Electrons as charge carriers in hexagonal YMgAl (space group P6̄2m, #189) was studied in HSE06 + spin-orbit coupling, where its absolute Seebeck coefficient S(T = 600 K) at doping level N = 1e+18 cm⁻³ equals -19 μV K⁻¹, its absolute Seebeck coefficient S(T = 600 K) at doping level N = 1e+19 cm⁻³ equals -19 μV K⁻¹, its absolute Seebeck coefficient S(T = 600 K) at doping level N = 1e+20 cm⁻³ equals -20 μV K⁻¹ and its absolute Seebeck coefficient S(T = 600 K) at doping level N = 1e+21 cm⁻³ equals -31 μV K⁻¹.
monoclinic CaFe₂I₈ (space group C2/m, #12) was studied in r2SCAN+U+rVV10 shifted to the HSE06 gap, where its refractive index extrapolated to infinite wavelength equals 2.16, its high-frequency relative permittivity equals 4.68, its refractive index at a wavelength of 589 nm equals 2.63, its long-wavelength Δn equals 0.151, its birefringence Δn at 589 nm equals 0.520 and its direct absorption onset at α = 1 μm⁻¹ equals 2.16 eV.